Simulation summary

PNO₂F₆ (C2/m, #12), at 1 GPa | rev-vdW-DF2 (remark: doubtful) | hole mass (harmonic mean over directions): 7.965 m_e
ZnIn₂Bi (R3m, #160) | r2SCAN+rVV10 | reflectance (450 nm): 70 % | reflectance (550 nm): 74 % | reflectance (633 nm): 72 % | reflectance (650 nm): 73 %
Ba2V2Te2O11 (P21/m) | DFT (LDA) | formation energy: -2.44 eV per atom
P63/mmc Cr2AlC(0001) on Pm-3n Nb3Ge(111) | r2SCAN+rVV10 | work of separation: 4.44 J/m² | shortest distance across: 2.46 Å | contact potential: 0.83 eV
CaB₂C₂ (P4/mbm, #127), (201) surface plane | DFT (r2SCAN) | work function: 4.02 eV
Ni₂Ga₂Al (P3̄m1, #164) | DFT (r2SCAN) | resistivity rise at 300 K: 0.38 % per K | resistivity at 77 K: 0.72 μΩ cm | resistivity of 8nm wire along best of three axes at 300 K: 19 μΩ cm | current weighted mean free path at 300 K: 24 nm | Drude lifetime at 300 K: 26 fs | electronic thermal conductivity by Wiedemann Franz at 300 K: 120 W/(m K)
SrAg2V4O12 (P4/nbm), V 2p core level, reference: vanadium, in space group 229 | DFT (r2SCAN) | binding energy from the valence band top: 514.84 eV | binding energy shift: 2.74 eV | initial state part of the shift: 1.14 eV | screening part of the shift: 1.60 eV
BiZnInS4 (Imma) | r2SCAN shifted to the HSE06 gap | calculated onset above band gap: 1.23 eV | onset of direct absorption at 10 per μm: 2.96 eV | direct absorption at 589 nm: 0.00 per μm | efficiency of an ideal solar cell 0.5 μm thick by direct absorption: 5.9 %
Co5Al3 (P4/mmm) | DFT (r2SCAN) | largest atomic moment: 2.17 μB | magnetisation: 0.68 T | size of the spin polarisation at Fermi level: 23 % | lead of parallel spins over the best other order: 9 meV per magnetic atom
CsCl-type RbBr | r2SCAN+rVV10 | density: 4.06 g/cm³ | energy above competing phases: -315 meV/atom | cohesive energy: 3.14 eV/atom [experiment: RbBr (Fm-3m): density = 3.36 g/cm³, cohesive energy = 3.05 eV per atom]
MgNiZn₁₁ (C2/m, #12) | DFT (r2SCAN) | width of hyperbolic range: 0.00 eV | mean interband ε2 from 800 to 2500 nm: 66
AcHfIrO₆ (P312, #149) | DFT (r2SCAN) | energy above hull: 72 meV/atom | cohesive energy: 6.38 eV/atom | density: 8.63 g/cm³ | formation energy with spin-orbit coupling: -2.607 eV/atom
LiNiIrO₄ (Imma, #74) | r2SCAN+U shifted to the HSE06 gap | refractive index at long wavelengths: 2.97 | electronic permittivity: 8.80 | refractive index at 589 nm: 2.14 | birefringence at long wavelengths: 1.027 | birefringence at 589 nm: 0.686 | onset of direct absorption at 1 per μm: 0.78 eV
Hf(HPO₃)₂ (P3̄m1, #164) | r2SCAN+rVV10 | field gradient Vzz (Hf): 7.41 ×10²¹ V/m² | field gradient's asymmetry (Hf): 0.00 | quadrupole coupling size (Hf): 603 MHz | highest NQR line (Hf): 129 MHz | field gradient Vzz (H): 1.73 ×10²¹ V/m² | field gradient's asymmetry (H): 0.00
Ta₆Mo₅Ir (Immm, #71) | DFT (r2SCAN) | permittivity at 633 nm (ε1): 1.0 | permittivity at 633 nm (ε2): 28
LiBaGe₂ (Pnma, #62) | DFT (r2SCAN) | mean Bader charge (Li): 0.86 e | mean Bader charge (Ba): 1.24 e | mean Bader charge (Ge): -1.05 e